- Cu2MoS4 (P-42m), V on Cu's site: r2SCAN+rVV10 with HSE06 band edges (remark: further charges may be stable) zero phonon line (electron capture at charge +1) 1.35 eV, relaxation energy (electron capture at charge +1) 0.03 eV, emission peak if radiative (electron capture at charge +1) 1.32 eV, emission width at 300 K (electron capture at charge +1) 0.09 eV
- Cm6HfO12 (R-3), at 300 K: r2SCAN lattice thermal conductivity within one 100 nm grain (a) 3.2 W/(m K), lattice thermal conductivity within one 100 nm grain (b) 3.2 W/(m K), lattice thermal conductivity within one 100 nm grain (c) 3.4 W/(m K)
- Pd2ZrIn (P63/mmc): r2SCAN field gradient Vzz (Pd) -3.32 ×10²¹ V/m², field gradient's asymmetry (Pd) 0.00, quadrupole coupling size (Pd) 53.0 MHz, highest NQR line (Pd) 15.9 MHz, field gradient Vzz (Zr) -7.00 ×10²¹ V/m², field gradient's asymmetry (Zr) 0.00
- Sr₂LuNbO₆ (No. 14), mobile electrons: r2SCAN+SOC Seebeck coefficient at 300 K (doping 1e+18 per cm³) -540 μV/K, Seebeck coefficient at 300 K (doping 1e+19 per cm³) -349 μV/K, Seebeck coefficient at 300 K (doping 1e+20 per cm³) -206 μV/K, Seebeck coefficient at 300 K (doping 1e+21 per cm³) -102 μV/K
- ScS (100) (Fm-3m)/Ca₂Si (001) (Pnma) junction: r2SCAN+rVV10 (remark: this method failed a lab check: work of separation) work of separation 0.913 J/m²
- LaRh2B2 (Fddd), spin-orbit: if heavy: linear response in r2SCAN electron-phonon coupling λ 0.49
- Fr4CoO4 (C2/m): r2SCAN+U+rVV10 volume 24.4 Å³ per atom
- Hf₃Ti₂Al₄ (No. 12): r2SCAN formation energy -0.35 eV per atom
- PdCoSi2 (P21): r2SCAN density of states within about 0.2 eV of the Fermi level 0.408 states/eV per atom
- Pb₅C₂Ge₃ (No. 160): GAM density of states within about 0.2 eV of the Fermi level 0.233 states/eV per atom
- chalcopyrite BeSnAs2, tin-site erbium: HSE06 (remark: 4f levels left out) transition level above valence band (0/-1) 0.03 eV, transition level below conduction band (0/-1) 1.31 eV
- AgSe₄ (No. 14): r2SCAN+rVV10 nearest neighbours (Se–Se) 2.23 Å, nearest neighbours (Ag–Se) 2.63 Å